Crystal  Symmetry  System  Method  Remark  Result
C$_{2}$N$_{3}$S$_{3}$  P2$_{1}$/c  -  r2SCAN+rVV10  -  avg. Bader charge (C) 0.45 e; avg. Bader charge (N) -1.30 e; avg. Bader charge (S) 1.00 e
Cs3ScF6  P21/c  -  r2SCAN shifted to the HSE06 gap  -  static index of refraction (electronic only) 1.50; clamped-ion dielectric permittivity ε(∞) 2.24; RI at 589 nm 1.51; birefringence in the long-wavelength limit 0.001; birefringence at 589 nm 0.001; constringence 79
CuAl  P2$_{1}$/m  -  DFT-r2SCAN  -  electron–phonon coupling constant λ 0.23; partial λ of the lowest three phonon branches relative to λ$_{tot}$ 27 %; critical temperature for superconductivity 0.00 K; superconducting Tc from anisotropic theory 0.00 K; electronic specific heat coefficient γ including electron-phonon enhancement 1.2 mJ/(K² mol of formula units); density of states at the Fermi level for both spins 0.21 per eV per atom
manganese aluminum (201) (P4/mmm) deposited on lithium nitride (10-10) (P6/mmm)  -  -  r2SCAN+rVV10 with HSE06 band edges  this method failed a lab check: a barrier's change between two metals on one substrate  E$_{c}$ − E$_{F}$ at the interface 0.291 eV; E$_{F}$ − E$_{v}$ at the interface 1.72 eV
BaGdAuTe$_{3}$  Cmcm  -  r2SCAN+rVV10  -  E_above_hull 0.0 meV per atom; cohesive energy of the solid 4.42 eV per atom; theoretical density 7.59 g/cm^3; formation energy per atom including spin-orbit coupling -1.436 eV per atom
substitutional Tl on Ge or Si sites at the Si/Si$_{0.75}$Ge$_{0.25}$(001) heterointerface  -  1.66 × 10¹⁴ atoms per square centimeter  DFT-r2SCAN  the alloy is an ordered stand-in  segregation energy E$_{seg}$ from the Si$_{0.75}$Ge$_{0.25}$ interior -0.03 eV; ΔE$_{seg}$ (bulk Si → interface) -0.13 eV; dopant energy in bulk Si relative to bulk Si$_{0.75}$Ge$_{0.25}$ 0.10 eV
2H-carborundum  -  -  DD-RSH-CAM  -  calculated DD-RSH-CAM direct–fundamental gap difference E$_{g}$,dir − E$_{g}$ 1.85 eV
CrGeSbO$_{6}$  P4$_{2}$nm  -  r2SCAN+U  -  Cr c-axis RMS displacement at 298 K 0.046 Å; u$_{rms}$ of Cr perpendicular to c at 298 K 0.052 Å; Ge c-axis RMS displacement at 298 K 0.046 Å; u$_{rms}$ of Ge perpendicular to c at 298 K 0.053 Å; Sb c-axis RMS displacement at 298 K 0.043 Å; u$_{rms}$ of Sb perpendicular to c at 298 K 0.049 Å